Simulation summary

Compound & Symmetry & Case & Theory & Remark & Result \\
\hline
BaMg$_2$S$_3$ & Immm, No. 71 & - & GW (G₀W₀@r²SCAN) & - & computed smallest valence-to-conduction band separation at the same k-point 4.13 eV; VBM quasiparticle weight Z 0.78; quasiparticle weight at the conduction band minimum 0.83; computed band gap including spin-orbit coupling 3.79 eV; computed SOC-corrected minimum direct gap 4.13 eV \\
Mg$_2$Ag$_2$Au$_3$ & C2/m, No. 12 & - & r2SCAN & - & free-carrier plasma energy without interband screening 7.09 eV; smallest principal Drude plasma energy ħω_p 6.77 eV; plasmonic figure of merit −ε′/ε″ at 633 nm 2.3; α$_s$ (opaque sample) 19 %; luminous transmittance of a 10 nm thick film 40 %; spectral extent of optical hyperbolicity 0.00 eV \\
monoclinic CaC$_2$-III (111) surface & - & - & r2SCAN & - & valence band maximum below the vacuum level 5.37 eV \\
Pa$_2$Os$_3$Si & R$\bar{3}$m, No. 166 & - & r2SCAN & - & CIELAB lightness 82; a* value 1; color parameter b* 0.00; C*$_{ab}$ 1 \\
Al$_7$P$_4$Sb$_3$ & R3, No. 146 & under biaxial strain of -3% in the (11$\bar{2}$0) plane, other dimensions fixed & PET-OMat-S (machine-learned potential) & - & energy difference ΔE with respect to the unstrained lattice 23.17 meV atom⁻¹; average in-plane stress (tensile positive) -5.399 GPa \\
Ti$_3$Ir$_4$Al$_8$ & Fm$\bar{3}$m, No. 225 & - & r2SCAN & metallic, and in good metals electrons carry most of the heat & B/G ratio 1.72; speed of sound (longitudinal) 6.10 km s⁻¹; v$_t$ 3.49 km s⁻¹; average elastic wave velocity v$_m$ 3.88 km s⁻¹; Debye temperature θ$_D$ 470 K; κ$_L$,min 1.2 W/m·K \\
SrMg$_2$TeO$_6$ & R$\bar{3}$, No. 148 & pressure: 2.5 GPa & G0W0+BSE & - & E$_B$ of the lowest-lying direct exciton 1.318 eV; spectral position of the lowest-energy bright exciton 6.012 eV; n(589 nm) with excitonic effects 1.802 \\
InSiS$_3$ & P$\bar{3}$1m, No. 162 & - & HSE06 & - & computed band gap 2.11 eV \\
NaErO$_2$ & I4$_1$/amd, No. 141 & - & r2SCAN & - & highest spin moment of any atom 2.920 μ_B \\
Ag2CuAlTe4 & I-4 & - & HSE06 & - & computed band gap 0.00 eV \\
InCuGa$_2$Te$_4$ & I$\bar{4}$2m, No. 121 & - & r2SCAN & - & ρ$_{calc}$ 5.467 g/cm3; mean nearest-neighbour (NN) spacing 2.676 Å; lattice constant a 6.660 Å; lattice parameter c 11.34 Å; average distance from the In site to its 4 nearest neighbors 2.924 Å \\
Ta$_2$Ni$_3$Zn & P6$_3$/mmc, No. 194 & - & SevenNet-0 (machine-learned potential) & - & bulk modulus 182 GPa \\